Simulation summary

monoclinic K₂YBiTe₄ (P2/m) by PET-OMat-S (machine-learned potential) → unit-cell volume 297.5 Å³, number of formula units Z 1
NbNi2 (Immm) by r²SCAN → unit-cell volume (6 atoms) 77.06 Å³
L12 PtNi₃ (Pm3̄m) by GGA-PBEsol → unit-cell volume (Z = 1) 46.65 Å³
zinc-blende CdSe (F-43m) by vdW-DF3-opt2 → unit-cell volume 230.6 Å³, number of formula units Z 4
KYbAu2Sb2 (P-3m1) by r2SCAN+rVV10 → unit-cell volume (6 atoms) 166.0 Å³, volume per atom 27.66 Å³
orthorhombic NbNS (Pmmn) by r²SCAN → unit-cell volume (6 atoms) 107.8 Å³
monoclinic LaCu₁₁Al (C2/m) by r²SCAN → unit-cell volume (26 atoms) 354.1 Å³
rock-salt ScP (Fm3̄m) by HSE12s → unit-cell volume 150.1 Å³, number of atoms in the cell 8
ZnO (P42/mnm) by GGA-PBEsol → unit-cell volume 98.57 Å³, number of formula units Z 4, volume per atom 12.32 Å³
tetragonal CaTaO₃ (P4/mbm) by MACE-MPA-0 (machine-learned potential) → unit-cell volume (10 atoms) 126.8 Å³, volume per atom 12.68 Å³
Cs-I by GGA-PBEsol → unit-cell volume 217.0 Å³, number of atoms in the cell 2
Ru2NiCu2 (Immm) by GGA-PBEsol → unit-cell volume 121.1 Å³, number of formula units Z 2, volume per atom 12.11 Å³
NaCl-type VO by r²SCAN → unit-cell volume 71.96 Å³, number of atoms in the cell 8
orthorhombic Sc₂O₃ (Pbcn) by HSE → unit-cell volume (Z = 4) 225.0 Å³
YSc3In2N6 (P3m1) by rev-vdW-DF2 → unit-cell volume 148.3 Å³, number of formula units Z 1, volume per atom 12.36 Å³
orthorhombic RhAsTe (Pca2₁) by r²SCAN → unit-cell volume 239.4 Å³, number of atoms in the cell 12
ZnHfO3 (R-3c) by PBE0 → unit-cell volume (hexagonal axes) 355.5 Å³, number of formula units Z 6
tetragonal Sc₂PdAu₃ (P4mm) by TM → unit-cell volume 106.1 Å³, number of atoms in the cell 6, volume per atom 17.68 Å³
trigonal Al₃PAs₂ (P3m1) by r²SCAN → unit-cell volume 265.1 Å³, number of atoms in the cell 12
monoclinic SrGe(PO₄)₂ (C2/m) by HSE → unit-cell volume 296.4 Å³, number of formula units Z 2
L12 TiPt3 (Pm-3m) by SevenNet-l3i5 (machine-learned potential) → unit-cell volume (Z = 1) 61.69 Å³
trigonal InGaNSb (P3m1) by GGA-PBEsol → unit-cell volume (Z = 1) 85.64 Å³, volume per atom 21.41 Å³
trigonal ordered Nb₀.₅Ta₀.₅Mo₂ (P3m1) by HSE → unit-cell volume (6 atoms) 96.69 Å³
tetragonal ordered Zr₀.₅Ti₀.₅O₂ (P4̄m2) by DFT-LDA → unit-cell volume (6 atoms) 60.52 Å³